Simulation summary

| formula | symmetry | case | method | remark | result |
|---|---|---|---|---|---|
| NdSF | P4/nmm | Zr on Nd's site | r2SCAN with HSE06 band edges | further charges may be stable; 4f levels left out | (+/0) defect level above the top of the valence band 2.07 eV; (+/0) defect level below the bottom of the conduction band 0.08 eV |
| mercury cadmium sulfide (Hg3CdS4) | I-42m | Hg interstitial | HSE06 hybrid DFT | further charges may be stable | (2+/+) defect level above the top of the valence band 0.81 eV; (2+/+) defect level below the bottom of the conduction band 0.01 eV; (+/0) defect level above the top of the valence band 0.82 eV; (+/0) defect level below the bottom of the conduction band 0.00 eV |
| Mg2SnSiP4 | I-4 | Sb on Sn's site | r2SCAN with HSE06 band edges | - | (+/0) defect level above the top of the valence band 1.70 eV; (+/0) defect level below the bottom of the conduction band 0.65 eV; (0/−) defect level above the top of the valence band 2.10 eV; (0/−) defect level below the bottom of the conduction band 0.24 eV |
| AgCuInGaTe4 | I-4 | N incorporated on the Te sublattice | r2SCAN+rVV10 with HSE06 band edges | - | (0/−) defect level above the top of the valence band 0.03 eV; (0/−) defect level below the bottom of the conduction band 1.08 eV |
| Mg2InSbN4 | Pmn21 | In vacancy | HSE06 hybrid DFT | - | (3+/2+) defect level above the top of the valence band 0.25 eV; (3+/2+) defect level below the bottom of the conduction band 2.00 eV; (2+/+) defect level above the top of the valence band 0.63 eV; (2+/+) defect level below the bottom of the conduction band 1.61 eV |
| thallium hafnium selenide (Tl2HfSe3) | P21/m | Nb incorporated on the Hf sublattice | r2SCAN+rVV10 with HSE06 band edges | - | (+/0) defect level above the top of the valence band 0.18 eV; (+/0) defect level below the bottom of the conduction band 0.84 eV; (0/−) defect level above the top of the valence band 0.64 eV; (0/−) defect level below the bottom of the conduction band 0.38 eV; (−/2−) defect level above the top of the valence band 0.96 eV; (−/2−) defect level below the bottom of the conduction band 0.07 eV |
| monoclinic Cu2SiS3 | Cc | S vacancy, site 4a at 0.37 0.42 0.12 | r2SCAN with HSE06 band edges | further charges may be stable | (0/−) defect level above the top of the valence band 1.77 eV; (0/−) defect level below the bottom of the conduction band 0.68 eV; (−/2−) defect level above the top of the valence band 1.97 eV; (−/2−) defect level below the bottom of the conduction band 0.48 eV |
| CuMgInTe3 | Cm | Mg on Cu's site | r2SCAN+rVV10 with HSE06 band edges | - | (+/0) defect level above the top of the valence band 1.40 eV; (+/0) defect level below the bottom of the conduction band 0.02 eV |